compound & symmetry & method & remark & heat of formation [eV per atom] \\
\hline
Ta$_{2}$ZrC$_{3}$ & P$\bar{3}$m1 & GGA-PBE & doubtful: it includes the strain energy of another functional's geometry & -0.78 \\